Sc$_{2}$ZrPd$_{4}$Si$_{4}$ (Immm) by r²SCAN -> product of resistivity and electron mean free path along the least favourable axis 25.0 ×10⁻¹⁶ Ω m²